Calculated properties

vdW-DF-cx gives NbSbS2 (P-6m2) a calculated band gap of 0.00 eV.

HSE06 predicts that NiCoO2 (R-3m) has a volume of 9.3 Å³/atom.

GGA-PBEsol predicts that a CsSrCl3(110) slab (Cmcm) (4.1 Å thin film) has a mean distance to the nearest neighbour of 2.864 Å, a distance between the film's outermost nuclei of 2.537 Å and a shortest distance between two atoms of 2.717 Å.

GGA-PBEsol gives In2AlN3 (P-3m1) a lowest optical phonon at the zone centre (negative if imaginary) of 112.6 cm⁻¹, a mean lattice thermal conductivity at 300 K of 7.541 W/(m K), a lattice thermal conductivity across the c axis at 300 K of 7.402 W/(m K), a lattice thermal conductivity along the c axis at 300 K of 7.821 W/(m K) and a mean lattice thermal conductivity at 300 K with a single isotope of each element of 7.546 W/(m K).